Computed values

Crystal; Space group; Theory; Result
MgAu2; Cmcm, #63; r2SCAN; states at the Fermi level per eV per atom of its element (Au 5d) 0.056
RbAg5Se3; P4/nbm, #125; r2SCAN; "states at the Fermi level per eV per atom of its element (Ag 4d) 0.021; states at the Fermi level per eV per atom of its element (Se 4p) 0.12"
LaYPd2In4; Amm2; r2SCAN; "states at the Fermi level per eV per atom of its element (La 5d) 1.01; states at the Fermi level per eV per atom of its element (La 4f) 0.060; states at the Fermi level per eV per atom of its element (Y 4d) 0.99; states at the Fermi level per eV per atom of its element (Pd 4d) 0.14; states at the Fermi level per eV per atom of its element (In 5s) 0.055; states at the Fermi level per eV per atom of its element (In 5p) 0.44"
Na6CdGe2; C2/m, #12; r2SCAN; "states at the Fermi level per eV per atom of its element (Cd 4d) 0.002; states at the Fermi level per eV per atom of its element (Ge 4s) 0.003; states at the Fermi level per eV per atom of its element (Ge 4p) 0.12"
NaV3Cl8; R-3m, #166; r²SCAN+U+rVV10; "states at the Fermi level per eV per atom of its element (V 3d) 0.80; states at the Fermi level per eV per atom of its element (Cl 3p) 0.060"
Sr2CuAu; P21/m; r2SCAN; "states at the Fermi level per eV per atom of its element (Sr 4d) 0.67; states at the Fermi level per eV per atom of its element (Cu 3d) 0.057; states at the Fermi level per eV per atom of its element (Au 5d) 0.050"
Ba2ZnF7; C2/c, #15; r2SCAN; "states at the Fermi level per eV per atom of its element (Ba 5d) 0.020; states at the Fermi level per eV per atom of its element (Zn 3d) 0.78; states at the Fermi level per eV per atom of its element (F 2p) 0.81"
Pd3Au3Al; Cmmm; r2SCAN; "states at the Fermi level per eV per atom of its element (Pd 4d) 0.19; states at the Fermi level per eV per atom of its element (Au 5d) 0.090; states at the Fermi level per eV per atom of its element (Al 3p) 0.33"
Ca2PdZn; P4/mmm, #123; r2SCAN; "states at the Fermi level per eV per atom of its element (Ca 3d) 0.65; states at the Fermi level per eV per atom of its element (Pd 4d) 0.098; states at the Fermi level per eV per atom of its element (Zn 3d) 0.006"
Mo2Ni; I4/mmm, #139; r2SCAN; "states at the Fermi level per eV per atom of its element (Mo 4d) 0.76; states at the Fermi level per eV per atom of its element (Ni 3d) 0.68"
YRu2GeP; I4mm, #107; r2SCAN; "states at the Fermi level per eV per atom of its element (Y 4d) 0.43; states at the Fermi level per eV per atom of its element (Ru 4d) 0.37; states at the Fermi level per eV per atom of its element (Ge 4s) 0.024; states at the Fermi level per eV per atom of its element (Ge 4p) 0.12; states at the Fermi level per eV per atom of its element (P 3p) 0.10"
Nb6PtSn; Pm-3, #200; r2SCAN; "states at the Fermi level per eV per atom of its element (Nb 4d) 1.44; states at the Fermi level per eV per atom of its element (Pt 5d) 0.66; states at the Fermi level per eV per atom of its element (Sn 5s) 0.038; states at the Fermi level per eV per atom of its element (Sn 5p) 0.24"
VCr2Si; Ama2, #40; r2SCAN; "states at the Fermi level per eV per atom of its element (V 3d) 0.54; states at the Fermi level per eV per atom of its element (Cr 3d) 0.76; states at the Fermi level per eV per atom of its element (Si 3p) 0.085"
Cu; P6/mmm, #191; r2SCAN; states at the Fermi level per eV per atom of its element (Cu 3d) 0.093
Hf3Pd4Al; P4/mmm, #123; r2SCAN; "states at the Fermi level per eV per atom of its element (Hf 5d) 0.90; states at the Fermi level per eV per atom of its element (Pd 4d) 0.27; states at the Fermi level per eV per atom of its element (Al 3p) 0.41"
Y2Mg5; Ibam; r2SCAN; states at the Fermi level per eV per atom of its element (Y 4d) 1.80